- Sc9C2Bi3 (P-3m1): DFT (r2SCAN) density of states at the Fermi energy including spin-orbit interaction 0.72 per eV per atom